Simulation summary

| Compound | Space group | Theory | E above hull [meV per atom] | Cohesive energy per atom [eV/atom] | Density of states at the Fermi level [per eV per atom] | Bare Sommerfeld coefficient [mJ/(mol K²)] | Crystal density [g/cm^3] |
|---|---|---|---|---|---|---|---|
| Ti3Co4Ge2Si2 | Immm | r²SCAN | 17 | 5.15 | 0.45 | 11.7 | 6.70 |